Simulation summary

Pd15SeTe16 (space group P-3m1) was studied in r2SCAN-L, where its density of states within about 0.4 eV of the Fermi level equals 0.558 states/eV per atom.
K$_{3}$MnCl$_{5}$ (space group I4/mcm, tetragonal) (spins alternating (101) planes) was studied in HSE06 hybrid DFT, where its calculated smallest direct gap equals 5.619 eV and its largest spin moment on one atom equals 4.440 μB.
CoAu$_{8}$ (space group I4/mmm, tetragonal) was studied in r2SCAN meta-GGA, where its calculated band gap equals 0.0 eV.
Within r2SCAN+rVV10, Ca2LaScSe4 (space group P2/m) is found to have a mean Bader basin volume (Ca) of 13.7 Å³, a mean Bader basin volume (La) of 22.2 Å³, a mean Bader basin volume (Sc) of 12.7 Å³ and a mean Bader basin volume (Se) of 34.1 Å³.
A (110)-oriented surface of MgH$_{4}$C$_{4}$O$_{6}$ (space group C2/c, monoclinic) (top layer H, then O) was studied in r2SCAN meta-GGA, where its tensile surface stress averaged over directions equals 0.1 N/m.
A (0001)-oriented surface of Cr$_{2}$Ga (space group P-3m1, trigonal) was studied in r2SCAN+rVV10, where its surface energy equals 2.2 J/m2.
MgTa3C (space group Pm-3m) was studied in HSE06 hybrid DFT (remark: doubtful: it includes the strain energy of another functional's geometry), where its formation energy equals 0.0 eV/atom.
Hf$_{2}$AgGa$_{3}$ (space group Cm, monoclinic) was studied in r2SCAN meta-GGA, where its colour CIELAB (L*) equals 76, its colour CIELAB (a*) equals 1, its colour CIELAB (b*) equals 0.00 and its colour CIELAB (C*) equals 1.